We ran r2SCAN with HSE06 band edges on aluminum at the zinc position (Al_Zn) in wurtz-stannite Ag2ZnSiS4 (at the defect's most favorable μ limit) (remark: further charges may be stable) and found that its defect formation energy with EF halfway between the VBM and CBM is 0.84 eV. We ran r2SCAN with HSE06 band edges on chlorine at the sulfur position (Cl_S) in Ag2 Li1 P1 S4 [#121] (at the defect's most favorable μ limit) and found that its defect formation energy with EF halfway between the VBM and CBM is 1.49 eV. When potassium at the boron position (K_B) in h-boron nitride [#194] (at the defect's most favorable μ limit) is calculated with r2SCAN+rVV10 with HSE06 band edges, the defect formation energy with EF halfway between the VBM and CBM is 6.61 eV. We ran r2SCAN+rVV10 with HSE06 band edges on a bismuth vacancy (V_Bi) in Bi6 O12 Te1 [#148] (at the defect's most favorable μ limit) and found that its defect formation energy with EF halfway between the VBM and CBM is 2.15 eV. We ran r2SCAN with HSE06 band edges on silicon at the gallium position (Si_Ga) in GaNbO4 (gallium niobate) [#12] (at the defect's most favorable μ limit) (remark: further charges may be stable) and found that its defect formation energy with EF halfway between the VBM and CBM is -0.46 eV. When Mg on Ga's site in CuPt-ordered Ga2AsP [R3m] (site 3a at 0 0 0.5, in the growth that favours it most) is calculated with r2SCAN with HSE06 band edges, the defect formation energy with EF halfway between the VBM and CBM is 0.14 eV. When a zinc antisite on the magnesium site (Zn_Mg) in Mg1 S4 Zn3 [#121] (at the defect's most favorable μ limit) is calculated with r2SCAN with HSE06 band edges, the defect formation energy with EF halfway between the VBM and CBM is -0.07 eV. We ran r2SCAN with HSE06 band edges on titanium at the tantalum position (Ti_Ta) in Ba2 La1 O6 Ta1 [#12] (at the defect's most favorable μ limit) and found that its defect formation energy with EF halfway between the VBM and CBM is 0.13 eV. When a silicon vacancy (V_Si) in Cu2 Hg1 S1 Se3 Si1 [#8] (at the defect's most favorable μ limit) is calculated with r2SCAN with HSE06 band edges, the defect formation energy with EF halfway between the VBM and CBM is 3.23 eV. When a bismuth vacancy (V_Bi) in Au3 Bi4 Y3 [#220] (at the defect's most favorable μ limit) is calculated with r2SCAN+rVV10 with HSE06 band edges, the defect formation energy with EF halfway between the VBM and CBM is 2.16 eV. When N on Se's site in CsAsSe2 [Pbca] (site 8c at 0.02 0.63 0.72, in the growth that favours it most) is calculated with r2SCAN+rVV10 with HSE06 band edges, the defect formation energy with EF halfway between the VBM and CBM is 2.42 eV. When a zinc antisite on the indium site (Zn_In) in Ag1 In1 Se3 Zn1 [#8] (at the defect's most favorable μ limit) is calculated with r2SCAN+rVV10 with HSE06 band edges (remark: further charges may be stable), the defect formation energy with EF halfway between the VBM and CBM is 0.19 eV. We ran r2SCAN+rVV10 with HSE06 band edges on a sulfur antisite on the tellurium site (S_Te) in Cd3 Mg2 S4 Te1 [#119] (at the defect's most favorable μ limit) (remark: Its formation energy is below zero at every Fermi level, so either the crystal takes up this defect in bulk, or a competing phase that would limit it isn't listed) and found that its defect formation energy with EF halfway between the VBM and CBM is -0.20 eV. We ran r2SCAN with HSE06 band edges on aluminum at the silicon position (Al_Si) in Ag1 Cu1 Hg1 Se4 Si1 [#82] (at the defect's most favorable μ limit) and found that its defect formation energy with EF halfway between the VBM and CBM is 0.54 eV. We ran r2SCAN+rVV10 with HSE06 band edges on interstitial hydrogen (H_i) in Be1 Hg1 Te2 [#122] (at the defect's most favorable μ limit) and found that its defect formation energy with EF halfway between the VBM and CBM is 1.97 eV. When chlorine at the sulfur position (Cl_S) in Mg2 S3 Sr1 [#164] (Wyckoff position 1b at (0, 0, 0.5), most favourable chemical potential limit for the defect) is calculated with r2SCAN with HSE06 band edges, the defect formation energy with EF halfway between the VBM and CBM is -0.54 eV. When zirconium at the scandium position (Zr_Sc) in In1 Sc1 Te3 [#36] (at the defect's most favorable μ limit) is calculated with r2SCAN+rVV10 with HSE06 band edges, the defect formation energy with EF halfway between the VBM and CBM is 0.67 eV. When zirconium at the yttrium position (Zr_Y) in Ge1 O8 Y4 [#62] (Wyckoff position 4c at (0.02, 0.25, 0.03), growth conditions giving the defect its lowest formation energy) is calculated with r2SCAN with HSE06 band edges (remark: further charges may be stable), the defect formation energy with EF halfway between the VBM and CBM is -0.34 eV. We ran r2SCAN with HSE06 band edges on a hydrogen vacancy (V_H) in B2 H10 Li1 N2 Na1 [#2] (Wyckoff position 2i (0.47, 0.59, 0.62), chemical potentials set by the decomposition products) (remark: further charges may be stable) and found that its defect formation energy with EF halfway between the VBM and CBM is 1.00 eV. When interstitial hydrogen (H_i) in Cl1 O3 Se1 Sm1 [#62] (Δμ from equilibrium with the host's decomposition products) is calculated with r2SCAN with HSE06 band edges, the defect formation energy with EF halfway between the VBM and CBM is 1.42 eV. When lanthanum at the calcium position (La_Ca) in Au2 Ca1 O4 [#88] (Δμ from equilibrium with the host's decomposition products) is calculated with r2SCAN with HSE06 band edges (remark: further charges may be stable), the defect formation energy with EF halfway between the VBM and CBM is -0.05 eV. We ran r2SCAN with HSE06 band edges on a fluorine vacancy (V_F) in Ba2 F1 O3 Sc1 [#107] (at the defect's most favorable μ limit) and found that its defect formation energy with EF halfway between the VBM and CBM is -0.56 eV. When fluorine at the selenium position (F_Se) in S1 Se3 Zn4 [#160] (under growth conditions most conducive to the defect, on the 3a site at (0, 0, 0.81)) is calculated with r2SCAN with HSE06 band edges, the defect formation energy with EF halfway between the VBM and CBM is 1.10 eV. When aluminum at the zirconium position (Al_Zr) in burpalite (Na2CaZrSi2O7F2) (at the defect's most favorable μ limit) is calculated with r2SCAN with HSE06 band edges (remark: further charges may be stable), the defect formation energy with EF halfway between the VBM and CBM is 0.37 eV. We ran r2SCAN+rVV10 with HSE06 band edges on an indium antisite on the selenium site (In_Se) in In2Se3 (diindium triselenide) [#44] (under growth conditions most conducive to the defect, on the 2a site at (0, 0, 0.28)) (remark: further charges may be stable) and found that its defect formation energy with EF halfway between the VBM and CBM is 1.17 eV. We ran r2SCAN with HSE06 band edges on interstitial copper (Cu_i) in CaCN2 (calcium cyanamide) [#166] (at the defect's most favorable μ limit) (remark: further charges may be stable) and found that its defect formation energy with EF halfway between the VBM and CBM is 2.93 eV. When antimony at the tin position (Sb_Sn) in stannite-type CCdTS (at the defect's most favorable μ limit) is calculated with r2SCAN with HSE06 band edges, the defect formation energy with EF halfway between the VBM and CBM is 0.82 eV. We ran r2SCAN+rVV10 with HSE06 band edges on nitrogen at the selenium position (N_Se) in Ag2 S1 Se2 Sn1 [#36] (at the defect's most favorable μ limit) (remark: further charges may be stable) and found that its defect formation energy with EF halfway between the VBM and CBM is 3.68 eV. When magnesium at the sodium position (Mg_Na) in O3-NaRhO2 [#166] (at the defect's most favorable μ limit) is calculated with r2SCAN with HSE06 band edges (remark: further charges may be stable), the defect formation energy with EF halfway between the VBM and CBM is 1.52 eV. We ran r2SCAN with HSE06 band edges on fluorine at the oxygen position (F_O) in Al11 N1 O15 [#1] (under growth conditions most conducive to the defect, on the 1a site at (0.5, 1.0, 0.25)) (remark: further charges may be stable) and found that its defect formation energy with EF halfway between the VBM and CBM is -0.28 eV. When a native silicon interstitial (Si_i) in chalcopyrite BeSiAs2 [#122] (at the defect's most favorable μ limit) is calculated with r2SCAN with HSE06 band edges, the defect formation energy with EF halfway between the VBM and CBM is 4.60 eV. We ran r2SCAN with HSE06 band edges on a sulfur vacancy (V_S) in As1 Cu1 Ga2 S2 [#119] (at the defect's most favorable μ limit) and found that its defect formation energy with EF halfway between the VBM and CBM is 2.12 eV.